Calculated properties

According to r²SCAN+rVV10, Tl$_2$O in R$\bar{3}$m has a phonon contribution to the entropy (T = 50 K) of 32.1 J/(mol K), a phonon contribution to the entropy (T = 100 K) of 66.3 J/(mol K), a phonon contribution to the entropy (T = 200 K) of 110.7 J/(mol K), a phonon contribution to the entropy (T = 298 K) of 138.9 J/(mol K), a phonon contribution to the entropy (T = 600 K) of 189.9 J/(mol K) and a phonon contribution to the entropy (T = 1000 K) of 228.0 J/(mol K). When it is measured, the standard entropy is 30 cal/(mol K) (single crystal, 298 K).
At the r2SCAN level, RbH$_2$PO$_2$ in Pnma shows a phonon contribution to the entropy (T = 50 K) of 26.4 J/(mol K), a phonon contribution to the entropy (T = 100 K) of 63.0 J/(mol K), a phonon contribution to the entropy (T = 200 K) of 111.6 J/(mol K), a phonon contribution to the entropy (T = 298 K) of 144.6 J/(mol K), a phonon contribution to the entropy (T = 600 K) of 214.8 J/(mol K) and a phonon contribution to the entropy (T = 1000 K) of 277.8 J/(mol K).